{"compound": "KTaF6", "space_group": "R-3", "method": "DFT-LDA", "volume of the conventional unit cell (hexagonal axes, 24 atoms) [Å³]": 523.4}
{"compound": "wurtzite HgSe", "space_group": "P63mc", "method": "OFR2", "volume of the conventional unit cell [Å³]": 116.6, "number of formula units Z": 2}
{"compound": "Y2Co15Ga2", "space_group": "#166", "method": "r2SCAN meta-GGA", "unit cell volume (hexagonal axes, Z = 3) [Å³]": 734.2}
{"compound": "Cu7MgRh6O14", "space_group": "#2", "method": "r2SCAN meta-GGA", "unit cell volume (Z = 1) [Å³]": 328.2}
{"compound": "Gd2OsB6", "space_group": "#55", "method": "r2SCAN meta-GGA", "volume of the unit cell (36 atoms) [Å³]": 393.8}
{"compound": "Pb3Sn2Se4Te", "space_group": "R3m", "method": "PET-OMAD-S (machine-learned potential)", "unit-cell volume (hexagonal axes, 30 atoms) [Å³]": 855.4}
{"compound": "Ge2Bi2SeTe4", "space_group": "#8", "method": "DFT (PBEsol)", "conventional cell volume (18 atoms) [Å³]": 550.3, "volume per atom [Å³]": 30.57}
{"compound": "Sr2AsBr", "space_group": "#166", "method": "HISS", "cell volume (hexagonal axes, 12 atoms) [Å³]": 398.3}
{"compound": "K2Pb2O3", "space_group": "#199", "method": "DFT-LDA", "cell volume (28 atoms) [Å³]": 553.1, "volume per atom [Å³]": 19.75}
{"compound": "CaSiF6 (calcium silicofluoride)", "space_group": "#225", "method": "PET-MAD-S 1.6 (machine-learned potential)", "unit cell volume (32 atoms) [Å³]": 488.4, "volume per atom [Å³]": 15.26}
{"compound": "CeNiSi2", "space_group": "Cmcm", "method": "r2SCAN meta-GGA", "volume of the unit cell (16 atoms) [Å³]": 270.7}
{"compound": "MgTiCl6", "space_group": "#147", "method": "PET-OMAD-S (machine-learned potential)", "unit cell volume [Å³]": 582.1, "number of atoms in the cell": 24}